First-principles data

Calculations on BaCu₂O₁₀PtSr₂Y₂ in C2/m (temperature: 300, grain: 50) with Boltzmann equation in r2SCAN+U yield a mean fractional linewidth ⟨Γ/ω⟩ at T = 300 K from the r2SCAN+U phonon Boltzmann equation of 6.20 % and a relative contribution of phonon coherences to the lattice thermal conductivity at 300 K (BTE, r2SCAN+U) of 33.04 %.
With Boltzmann equation in r2SCAN+U+rVV10, we obtain for inverse spinel Ga₂NiO₄ in Imma (temperature: 300) a mean fractional linewidth ⟨Γ/ω⟩ at T = 300 K from the r2SCAN+U phonon Boltzmann equation of 0.97 % and a relative contribution of phonon coherences to the lattice thermal conductivity at 300 K (BTE, r2SCAN+U) of 1.11 %.